Formula & Space group & Case & Theory & Remark & Result & experiment \\
\hline
YScAu6 & No. 25 & - & DFT (r2SCAN) & - & imaginary dielectric function ε2 (interband only) at 0.5 eV 83; imaginary dielectric function ε2 (interband only) at 0.75 eV 59; imaginary dielectric function ε2 (interband only) at 1 eV 30; imaginary dielectric function ε2 (interband only) at 1.25 eV 21; imaginary dielectric function ε2 (interband only) at 1.5 eV 18; imaginary dielectric function ε2 (interband only) at 2 eV 13 & - \\
AlVNb2O8 & No. 8 & ferromagnetic configuration & DFT-PBEsol & - & average volume per atom 12.1 Å3/atom & - \\
AgGa6Sn & P-1 & - & DFT (r2SCAN) & - & elastic tensor component C24 1.7 GPa; elastic tensor component C25 3.4 GPa; elastic tensor component C26 5.6 GPa; elastic tensor component C34 5.8 GPa; elastic tensor component C35 5.3 GPa; elastic tensor component C36 -2.7 GPa & - \\
a-Ge0.8Mg0.2O1.8 in contact with 4H-SiC & - & - & r²SCAN with hybrid band edges & a learned potential made the glass; this method failed a lab check: barrier for electrons & conduction-edge offset (Ge0.8Mg0.2O1.8 minus 4H-SiC) -0.265 eV & - \\
half-Heusler TiCoSn & - & - & vdW-DF-cx & - & E_f -0.34 eV per atom & - \\
La4GeSe3 & I4/mmm & - & DFT-PBEsol & - & D_calc 6.44 g/cm^3; energy above the lowest-energy combination of other phases -6 meV/atom; electronic DOS g(EF) 0.41 per eV per atom & - \\
Ge3AsO8 & No. 71 & - & DFT (r2SCAN) & - & D_calc 5.96 g/cm^3; energy above the lowest-energy combination of other phases 126 meV/atom; cohesive energy per atom 4.61 eV per atom; electronic DOS g(EF) 0.17 per eV per atom & - \\
ScGaO3 & No. 62 & - & DFT (r2SCAN) & - & magnitude of e²qQ/h at the Ga site 13.0 MHz; highest nuclear quadrupole resonance frequency of gallium 7.26 MHz & - \\
UCuPO & P4/nmm & (100) surface, 7.4 Å film & hybrid DFT (HSE06) & - & largest local magnetic moment (spin contribution) 1.715 Bohr magnetons & - \\
Li3Sm2DySe6 & No. 12 & - & DFT (r2SCAN) & 4f levels left out & energy above hull (E_hull) 1 meV/atom; D_calc 5.56 g/cm^3 & - \\
Ti2AlO & No. 194 & - & DFT (r2SCAN) & - & magnitude of e²qQ/h at the Al site 13.0 MHz; highest nuclear quadrupole resonance frequency of aluminum 3.90 MHz; Vzz(O) -0.42 ×10²¹ V/m²; ηQ(O) 0.00; magnitude of e²qQ/h at the O site 0.257 MHz; highest nuclear quadrupole resonance frequency of oxygen 0.077 MHz & - \\
AsSeI & P21/c & - & r²SCAN+rVV10 & - & modulus of elasticity in shear 9 GPa; modulus of elasticity in tension 23 GPa & - \\
Ca3Sc2Ge3O12 garnet & - & - & DFT (r2SCAN) & - & magnitude of e²qQ/h at the Sc site 4.69 MHz; highest nuclear quadrupole resonance frequency of scandium 1.00 MHz; Vzz(Ge) -4.45 ×10²¹ V/m²; ηQ(Ge) 0.00; magnitude of e²qQ/h at the Ge site 21.1 MHz; highest nuclear quadrupole resonance frequency of germanium 3.51 MHz & - \\
NaCuZnF6 & No. 163 & - & DFT (r2SCAN) & - & valence band edge splitting ΔEv between spin channels 0.06 eV; E_CBM(opposite spin) − E_CBM 4.41 eV & - \\
Ni2SiO4 & No. 227 & - & PET-OMat, Reuss's bound at 300 K, on a structure that the potential relaxed and DFT didn't & - & bulk modulus K 190 GPa & bulk modulus 227 GPa (spinel, K' fixed at 4) \\
C16H12N2ClF & No. 2 & - & HSE06+D3 & - & E_f -0.09 eV per atom & - \\
YInO3/SrSnxTi1−xO3 (x = 0.25) grown on PrScO3(001) & - & - & a dielectric-dependent hybrid with spin–orbit coupling & - & Ev(YInO3) - Ev(SrSn0.25Ti0.75O3) 0.086 eV; theoretical energy gap of YInO3 4.770 eV; theoretical energy gap of SrSn0.25Ti0.75O3 3.712 eV & - \\
CaMg2N2(10-11) (P-3m1) grown on CaGe2O5(100) (P-1) & - & - & r²SCAN+rVV10 with HSE06 band edges & - & Ev(CaMg2N2) - Ev(CaGe2O5) 3.42 eV; Ec(CaMg2N2) - Ec(CaGe2O5) 2.06 eV & - \\
NiPu2O8 & No. 12 & - & DFT (r2SCAN) & - & magnetization 0.35 T & - \\
Mg2AgGa5 & No. 139 & - & DFT (r2SCAN) & - & E_f 0.02 eV per atom & - \\
AcPtH2 & No. 166 & - & DFT (r2SCAN) & - & T_lum (film thickness 10 nm) 79 %; spectral extent of optical hyperbolicity 0.00 eV; mean imaginary dielectric constant ε₂ due to interband transitions at wavelengths of 800 to 2500 nm 11 & - \\
Cs2HfCl4Br2 & No. 12 & +1% (100) biaxial strain & DFT-PBEsol & without LO-TO splitting & ω_max(Γ) 303 1/cm & - \\
Fm-3m LaSe(100) on Fd-3m LiZn(100) & - & - & r²SCAN+rVV10 & - & work of separation 1.18 J/m^2; minimum interfacial distance 2.55 angstrom; contact potential difference -1.04 eV & - \\
Y2CF2 & No. 164 & calculated at 600 K & DFT (r2SCAN) & - & lattice component of thermal conductivity (κl) 3.7 W/m-K; phonon thermal conductivity of the isotopically pure crystal 3.7 W/m-K; lattice thermal conductivity of a polycrystal with 100 nm grains 3.1 W/m-K; phonon thermal diffusivity 1.4 mm²/s; isochoric heat capacity Cv 2.70 MJ/(m³ K); heat-capacity-weighted relative anharmonic linewidth (% of phonon frequency) 5.2 & - \\